Computed values

CGaMo2 MAX phase (#194) was studied in PBEsol, where its volume of the unit cell (8 atoms) equals 104.1 Å³ and its volume per atom equals 13.01 Å³.
Within MACE-MPA-0 (machine-learned potential), MoO6V2 (#162) is found to have a volume of the unit cell (Z = 1) of 98.36 Å³ and a volume per atom of 10.93 Å³.
YCo4Si (P-6m2) was studied in r²SCAN, where its volume of the unit cell (6 atoms) equals 82.80 Å³ and its volume per atom equals 13.80 Å³.
Within r²SCAN, Ir2Te3 (#60) is found to have a volume of the unit cell of 449.8 Å³ and a number of formula units Z of 4.
Within r²SCAN, Au2AgGa (Pmc21) is found to have a volume of the unit cell of 1418 Å³ and a number of formula units Z of 20.
Within revPBE+D3(BJ), wurtzite HgSe is found to have a volume of the unit cell (Z = 2) of 117.4 Å³.
GeSn (#194) was studied in GFN1-xTB (tight binding), where its volume of the unit cell equals 85.35 Å³ and its number of formula units Z equals 2.
Within r²SCAN, AlGe2Y2 (#127) is found to have a volume of the unit cell (Z = 2) of 210.8 Å³.
Br2ClSrTl (#11) was studied in PET-OMAD-S (machine-learned potential), where its volume of the unit cell (10 atoms) equals 334.7 Å³.
ClGa (#63) was studied in LDA (remark: doubtful: it relaxed to a cell whose proportions differ from the given one's by over 8%), where its volume of the unit cell (8 atoms) equals 189.7 Å³.
Within r²SCAN+rVV10, GaLa3O (#12) is found to have a volume of the unit cell (Z = 4) of 580.6 Å³.
Within PBEsol, Pt7Zn2 (#162) is found to have a volume of the unit cell (9 atoms) of 131.6 Å³.